hexagonal HfO (space group P-62m) by HSE06 -> unit cell volume 74.56 Å³, number of formula units Z 3
ZrTi6N7 (space group C2/m) by PBEsol -> unit-cell volume 271.3 Å³, number of formula units Z 2, volume per atom 9.690 Å³
orthorhombic EuIn2 (space group Imma) by MACE-MPA-0 (machine-learned potential) -> cell volume 344.8 Å³, number of formula units Z 4
rhombohedral Ta2BP (space group R-3m) by PBEsol -> unit-cell volume (hexagonal axes) 166.3 Å³, number of formula units Z 3
tetragonal NaHgCl3 (space group I-4m2) by r²SCAN+rVV10 -> volume of the conventional unit cell 271.7 Å³, number of formula units Z 2
monoclinic TaNb3N4O4 (space group C2) by r²SCAN -> cell volume 315.7 Å³, number of atoms in the cell 24
monoclinic Cu2HgSiTe3Se (space group Cm) by r²SCAN -> unit cell volume 425.6 Å³, number of atoms in the cell 16
tetragonal Ba6Bi3O2 (space group I4/mmm) by HSE06 -> unit cell volume 810.5 Å³, number of atoms in the cell 22
rhombohedral TiNbCGe (space group R3m) by PBE -> unit cell volume (hexagonal axes) 171.0 Å³, number of formula units Z 3, volume per atom 14.25 Å³
rhombohedral GaCr(BO3)2 (space group R-3) by r²SCAN+U -> cell volume (hexagonal axes, 30 atoms) 258.9 Å³
triclinic SrAg2SiS3Se (space group P1) by optPBE-vdW -> unit cell volume (Z = 1) 187.5 Å³
tetragonal Ga2Al3As3Sb2 (space group I-4m2) by r²SCAN -> cell volume V (20 atoms) 507.8 Å³, volume per atom 25.39 Å³
monoclinic Na2CdTiS4 (space group P2/c) by r²SCAN+rVV10 -> unit-cell volume 314.7 Å³, number of formula units Z 2
In4AlP3As2 (space group R3m) by PET-MAD-S 1.6 (machine-learned potential) -> unit cell volume (hexagonal axes) 769.9 Å³, number of formula units Z 3, volume per atom 25.66 Å³
cubic BaSrCoVO6 (space group F-43m) by PET-OMat-S (machine-learned potential) -> unit-cell volume (40 atoms) 476.5 Å³
trigonal SnSi5 (space group P3m1) by r²SCAN -> volume of the unit cell 134.2 Å³, number of formula units Z 1, volume per atom 22.36 Å³